Sc8PSe4S3 [R-3m] by DFT-r2SCAN => energy above hull 27 meV/atom, cohesive energy 5.36 eV/atom, states at Fermi level 0.48 per eV per atom, unenhanced Sommerfeld coefficient 18.1 mJ/(mol K²), density 4.34 g/cm³
Ta2MoSe2S4 [P3m1] by r2SCAN+rVV10 => energy above hull 8 meV/atom, cohesive energy 5.54 eV/atom, states at Fermi level 0.41 per eV per atom, unenhanced Sommerfeld coefficient 8.73 mJ/(mol K²), density 6.68 g/cm³, formation energy with spin-orbit coupling -1.046 eV/atom